compound; space group; functional; reflectance at 450 nm [%]; reflectance at 550 nm [%]; reflectance at 633 nm [%]; reflectance at 650 nm [%]
cubic YB₁₂; Fm3̄m, no. 225; r2SCAN meta-GGA; 37; 33; 29; 27
orthorhombic NiPdGe₂; Pmn2₁, no. 31; r2SCAN meta-GGA; 52; 57; 56; 55
cubic YAg₂In; Fm3̄m, no. 225; r2SCAN meta-GGA; 50; 61; 57; 56
orthorhombic Ti₂NbIn; Cmcm, no. 63; r2SCAN meta-GGA; 50; 53; 52; 53
orthorhombic YNi₅Sb₃; Cmcm, no. 63; r2SCAN meta-GGA; 44; 48; 51; 50
Rh2PtSn; P4/mmm; r2SCAN meta-GGA; 59; 63; 62; 61
orthorhombic Y₂Pt₂Si₃; Cmcm, no. 63; r2SCAN meta-GGA; 48; 46; 48; 49
PdRh3Se8; C2/m; r2SCAN+rVV10; 52; 52; 52; 52
RhPdPtSb; P4/nmm; r2SCAN meta-GGA; 51; 55; 58; 59
Rh3CuGa4; I4/mmm; r2SCAN meta-GGA; 44; 47; 55; 56
hexagonal LaRh₆Si₄; P6̄m2, no. 187; r2SCAN meta-GGA; 48; 53; 56; 57
monoclinic Sc₈RhPd₂; C2/m, no. 12; r2SCAN meta-GGA; 39; 47; 52; 52